Calculated properties

At the r²SCAN+SOC level, monoclinic Co₂Ni [C2/m] shows a magnetization due to electron spin of 1.59 T. At the r²SCAN+SOC level, orthorhombic Ti₅Co₆Ni [Immm] shows a magnetization due to electron spin of 0.42 T. At the r²SCAN+SOC level, tetragonal CrNi₁₂Zn₃ [P4/mmm] shows a magnetization due to electron spin of 0.16 T. At the r²SCAN+SOC level, Ta2MnRh9 [P4/mmm] shows a magnetization due to electron spin of 0.22 T. At the r²SCAN+SOC level, monoclinic CrPd₈Pt₂ [C2/m] shows a magnetization due to electron spin of 0.11 T. According to r²SCAN+SOC, orthorhombic FePt₄Zn₃ [Pmma] has a magnetization due to electron spin of 0.39 T. According to r²SCAN+SOC, Na2FeH2F8 [C2/m] has a magnetization due to electron spin of 0.33 T. According to r²SCAN+SOC, orthorhombic V₂FeB₂ [Immm] has a magnetization due to electron spin of 0.49 T.